ZnBe3Se4 (#215)
functional: r2SCAN meta-GGA
shear modulus: 47 GPa
Young's modulus: 117 GPa

AgTiMoO6 (#1)
functional: r2SCAN meta-GGA
elastic constant (C44): 60.7 GPa
elastic constant (C55): 37.9 GPa
elastic constant (C66): 35.4 GPa
elastic constant (C14): -6.1 GPa
elastic constant (C15): 27.8 GPa
elastic constant (C16): 18.0 GPa

stannite Ag2CdGeSe4 (#121), point defect Cd_{Ag}, in the growth that favours it most
functional: r2SCAN+rVV10 with HSE06 band edges
remark: further charges may be stable
formation energy with Fermi level at valence band top (charge +1): -0.40 eV
formation energy with Fermi level at valence band top (charge 0): 0.47 eV

Co2O(CO3)2 (#5)
functional: r2SCAN+U
electrons per atom (filled shells, Co 3d): 6.8
band centre from the valence band top (filled shells, Co 3d): -4.25 eV
electrons per atom (filled shells, C 2p): 1.4
band centre from the valence band top (filled shells, C 2p): -6.02 eV
electrons per atom (filled shells, O 2p): 4.8
band centre from the valence band top (filled shells, O 2p): -3.25 eV

Ru5Al4Ge (#123)
functional: r2SCAN meta-GGA
states at the Fermi level: 0.68 per eV per atom

HgUO4 (#65)
functional: r2SCAN+rVV10
nearest neighbours (U–O): 1.85 Å
nearest neighbours (Hg–O): 2.05 Å

NiScGaO4 (#74)
functional: r2SCAN+U
rms displacement along one axis at 298 K (Ni): 0.065 Å
rms displacement along one axis at 298 K (Sc): 0.064 Å
rms displacement along one axis at 298 K (Ga): 0.061 Å
rms displacement along one axis at 298 K (O): 0.069 Å

Hf3V2Ga3 (#193)
functional: r2SCAN meta-GGA
magnetic moment: 0.00 μB per atom

Ba3SrNb2O9 (P63/mmc)
functional: r2SCAN meta-GGA
electrons per atom (filled shells, Ba 5p): 5.9
band centre from the valence band top (filled shells, Ba 5p): -11.07 eV
electrons per atom (filled shells, Nb 4d): 2.6
band centre from the valence band top (filled shells, Nb 4d): -3.27 eV
electrons per atom (filled shells, O 2p): 5.1
band centre from the valence band top (filled shells, O 2p): -1.82 eV

Bi5V2O12 (#5)
functional: r2SCAN+U
largest spin moment within a sphere: 0.78 μB

K7LiSi8 (#205)
functional: r2SCAN + SOC
valence spin splitting: 0.00 meV
valence spin splitting coefficient α: 0.00 eV Å
conduction spin splitting: 0.00 meV
conduction spin splitting coefficient α: 0.00 eV Å

Sr2ZnO3 (#62), point defect V_{Zn}
functional: r2SCAN with HSE06 band edges
remark: further charges may be stable
zero phonon line (electron capture at charge -1): 2.86 eV
relaxation energy (electron capture at charge -1): 0.92 eV
mean phonon energy (electron capture at charge -1): 41 meV
lower bound on the Huang Rhys factor (electron capture at charge -1): 22.6
classical barrier to nonradiative capture (electron capture at charge -1): 1.02 eV
emission peak if radiative (electron capture at charge -1): 1.94 eV

Cs2ZnBr4 (#62)
functional: r2SCAN+rVV10
bulk over shear modulus: 2.13
longitudinal sound speed: 2.38 km/s
transverse sound speed: 1.28 km/s
mean sound speed: 1.43 km/s
Debye temperature: 128 K
minimum lattice thermal conductivity: 0.25 W/(m K)

La2VTe5 (#1)
functional: r2SCAN+rVV10
remark: the magnetic order is undecided
largest atomic moment: 2.34 μB
magnetisation: 0.08 T
size of the spin polarisation at Fermi level: 28 %
lead of parallel spins over the best other order: -24 meV per magnetic atom

Y4Se3S (#65)
functional: r2SCAN meta-GGA
absorption of a small sphere in water (400 to 700 nm): 49 μm²/μm³
absorption of a small sphere in water (700 to 1350 nm): 5.9 μm²/μm³

RbCu3SSe (P3m1), on the lattice of CsCu3SSe
functional: HSE06 hybrid DFT
calculated band gap: 2.82 eV